First-principles data

compound  symmetry  theory  result
W2Ti2CuAl3  P4mm, tetragonal  PBEsol  conventional cell volume 119.3 Å³; number of formula units Z 1
FeNi4Pt3  C2/m, monoclinic  r2SCAN  conventional cell volume (16 atoms) 205.9 Å³
Ca2Rh3Pt2B4  Fmmm  rev-vdW-DF2  conventional cell volume (Z = 4) 616.0 Å³; volume per atom 14.00 Å³
Cu2ZnSiSe4 (copper zinc silicon selenide)  P1, triclinic  PBEsol  conventional cell volume 333.1 Å³; number of atoms in the cell 16
Nb8AlCr3Mo4  Pm-3m  r2SCAN  conventional cell volume 256.2 Å³; number of formula units Z 1
SiGeO4  I41md  PBEsol  conventional cell volume (24 atoms) 207.2 Å³; volume per atom 8.634 Å³
Li2SnGeSe4  Cm  BEEF-vdW  conventional cell volume (16 atoms) 414.1 Å³
AuBTe2  I-42d, tetragonal  HSE06+D3  conventional cell volume 361.8 Å³; number of formula units Z 4
Sr2Pd2Au2As2BiSb  Imma, orthorhombic  SevenNet-0 (machine-learned potential)  conventional cell volume (40 atoms) 975.8 Å³; volume per atom 24.39 Å³
Ba2CaRuSe6  I4/m, tetragonal  r2SCAN  conventional cell volume (20 atoms) 552.7 Å³
La8In3Ga  Cmc21  r2SCAN  conventional cell volume 1547 Å³; number of formula units Z 4; volume per atom 32.22 Å³
C  R-3m  r2SCAN+rVV10  conventional cell volume (hexagonal axes, 12 atoms) 107.1 Å³; volume per atom 8.925 Å³
Sr2LaMg  P4mm  r2SCAN  conventional cell volume 172.8 Å³; number of atoms in the cell 4
SrY4Mg5  P4/mmm, tetragonal  r2SCAN  conventional cell volume (10 atoms) 293.4 Å³
4H-silver  P63/mmc, hexagonal  PBEsol  conventional cell volume 66.61 Å³; number of atoms in the cell 4; volume per atom 16.65 Å³
AlB5N3P3  P3m1, trigonal  GFN1-xTB (tight binding)  conventional cell volume (Z = 1) 117.1 Å³; volume per atom 9.761 Å³